[r2SCAN+rVV10] LiNaCsSb (space group P2_1/m, #11): calculated E_g^dir = 1.05 eV
[hybrid DFT (HSE06)] K3Pb2Cl8 (space group P-1): calculated E_g^dir = 0.95 eV, calculated band gap in the presence of spin-orbit coupling = 0.85 eV
[hybrid DFT (HSE06)] KC6HO4Cl2·2H2O (space group P21/c): calculated E_g^dir = 2.25 eV, calculated band gap in the presence of spin-orbit coupling = 2.25 eV
[hybrid DFT (HSE06)] Sr2Ga2O5 (space group Pbca): calculated E_g^dir = 4.82 eV
[hybrid DFT (HSE06)] Ru(CO)6(BF4)2 (space group I4/m): calculated E_g^dir = 7.17 eV, calculated band gap in the presence of spin-orbit coupling = 7.16 eV
[HSE06+D3] Sb4Te3S3 (space group R3m): calculated E_g^dir = 0.38 eV, calculated density = 6.08 g/cm^3, decomposition energy ΔE_d (compound minus competing phases) = 31 meV per atom
[hybrid DFT (HSE06)] ZrCu2Rb2Te4 (space group C222, #21): calculated E_g^dir = 2.08 eV
[hybrid DFT (HSE06)] AuCu2PS4 (space group I-42m, #121): calculated E_g^dir = 1.93 eV, calculated band gap in the presence of spin-orbit coupling = 1.83 eV, calculated direct gap E_g,dir with spin-orbit coupling included = 1.89 eV
[hybrid DFT (HSE06)] CsIn3 (space group I-4m2): calculated E_g^dir = 0.41 eV, calculated band gap in the presence of spin-orbit coupling = 0.22 eV, calculated direct gap E_g,dir with spin-orbit coupling included = 0.37 eV
[r2SCAN+rVV10] C14H10BrN3O3 (space group P1, #1): calculated E_g^dir = 2.41 eV
[hybrid DFT (HSE06)] Li2RbPSe4 (space group I-42m, #121): calculated E_g^dir = 2.43 eV, calculated band gap in the presence of spin-orbit coupling = 2.37 eV
[hybrid DFT (HSE06)] V6BaCs4O18 (space group R3c, #161): calculated E_g^dir = 4.65 eV, calculated band gap in the presence of spin-orbit coupling = 4.64 eV
[hybrid DFT (HSE06)] C2Br2F4 (space group P2_1/c, #14): calculated E_g^dir = 5.92 eV, calculated band gap in the presence of spin-orbit coupling = 5.62 eV, calculated direct gap E_g,dir with spin-orbit coupling included = 5.75 eV
[hybrid DFT (HSE06)] Sr5Si2As6 (space group Pbam, #55): calculated E_g^dir = 0.34 eV, calculated band gap in the presence of spin-orbit coupling = 0.21 eV, calculated direct gap E_g,dir with spin-orbit coupling included = 0.29 eV
[revPBE+D3] ZnY2BaO5 (space group Pnma, #62): calculated E_g^dir = 3.23 eV
[hybrid DFT (HSE06)] Cs3OsN3 (space group P63/m): calculated E_g^dir = 3.21 eV, calculated band gap in the presence of spin-orbit coupling = 3.19 eV, calculated direct gap E_g,dir with spin-orbit coupling included = 3.19 eV
[hybrid DFT (HSE06)] CuLaBaSe3 (space group Pnma, #62): calculated E_g^dir = 1.94 eV, calculated band gap in the presence of spin-orbit coupling = 1.84 eV
[hybrid DFT (HSE06)] PuMg2Rb3Cl9 (space group P-3m1, #164): calculated E_g^dir = 1.41 eV
[hybrid DFT (HSE06)] SrRaO2 (space group R-3m, #166): calculated E_g^dir = 3.84 eV, calculated band gap in the presence of spin-orbit coupling = 3.70 eV, calculated direct gap E_g,dir with spin-orbit coupling included = 3.70 eV
[hybrid DFT (HSE06)] Sn2LiF5 (space group Cc, #9): calculated E_g^dir = 4.64 eV, calculated band gap in the presence of spin-orbit coupling = 4.16 eV, calculated direct gap E_g,dir with spin-orbit coupling included = 4.59 eV
[HSE06+D3] ZnCu2SiTe2Se2 (space group P1, #1): calculated E_g^dir = 1.91 eV, calculated band gap in the presence of spin-orbit coupling = 1.77 eV, calculated density = 5.74 g/cm^3, decomposition energy ΔE_d (compound minus competing phases) = 11 meV per atom
[hybrid DFT (HSE06)] TaTlCl6 (space group C2/c, #15): calculated E_g^dir = 3.81 eV, calculated band gap in the presence of spin-orbit coupling = 3.73 eV, calculated direct gap E_g,dir with spin-orbit coupling included = 3.73 eV
[hybrid DFT (HSE06)] Sc6CoBr10 (space group P-1, #2): calculated E_g^dir = 1.01 eV
[hybrid DFT (HSE06)] CoAs2O6 (space group P-31m, #162): calculated E_g^dir = 4.10 eV